Simulation summary

CrMg6 [Fm-3m] was studied in revTPSS (remark: not the ground state), where its unit cell volume (Z = 4) equals 643.4 Å³ and its volume per atom equals 22.98 Å³.

Within DFT-PBE, trigonal scandium indium nitride (ScInN₂) [P3m1] is found to have a unit cell volume of 61.18 Å³ and a number of formula units Z of 1.

InS [Pnnm] was studied in DFT-PBE, where its unit cell volume (8 atoms) equals 208.5 Å³.

orthorhombic lithium indium iodide (Li₂InI₃) [Cmcm] was studied in vdW-DF3-opt2, where its unit cell volume equals 743.8 Å³, its number of atoms in the cell equals 24 and its volume per atom equals 30.99 Å³.